Calculated properties

According to PET-OMAD-S (machine-learned potential), Ag2PbPAs in No. 99 has a unit cell volume (Z = 1) of 117.2 Å³. According to r²SCAN, BaLa2Mg in No. 99 has a unit cell volume of 161.2 Å³ and a number of atoms in the cell of 4. According to r²SCAN, ScAlN2 in No. 122 has a unit cell volume of 197.0 Å³ and a number of formula units Z of 4. At the DFT-LDA level, double perovskite Ba2LiReO6 shows a unit cell volume of 508.4 Å³, a number of atoms in the cell of 40 and a volume per atom of 12.71 Å³. At the r²SCAN level, InI in No. 63 shows a unit cell volume of 302.5 Å³, a number of atoms in the cell of 8 and a volume per atom of 37.81 Å³. According to DFT-LDA, KF in No. 225 has a unit cell volume (8 atoms) of 138.2 Å³. At the r²SCAN+rVV10 level, RbMg2Bi2 in No. 139 shows a unit cell volume (10 atoms) of 326.4 Å³. According to r²SCAN, B1 PbSe has a unit cell volume of 234.3 Å³ and a number of formula units Z of 4.